Simulation summary

| Formula | Space group | Theory | Result |
|---|---|---|---|
| wurtzite indium(III) nitride | No. 186 | DFT-PBEsol | unit cell volume 63.40 Å³; number of formula units Z 2; volume per atom 15.85 Å³ |
| RbKAgP | No. 11 | PET-OMAD-S+D3(BJ) (machine-learned potential) | unit cell volume (8 atoms) 213.0 Å³ |